Computed values

DFT (r2SCAN) gives In4C2SSe (I-4) an elastic Debye temperature of 309.4 K.
DFT (r2SCAN) gives orthorhombic AlNi$_6$Ti$_5$ (Immm, orthorhombic) (at the lattice parameters of Ti$_5$Ru$_6$Al) an elastic Debye temperature of 353.8 K.
MACE-MPA-0 (machine-learned potential) gives tetragonal ordered In$_{0.5}$Ga$_{0.5}$Se (P4/mmm, tetragonal) an elastic Debye temperature of 224.0 K.
hybrid DFT (HSE06) gives orthorhombic HfNiSi$_3$Zr (Amm2, orthorhombic) an elastic Debye temperature of 381.4 K.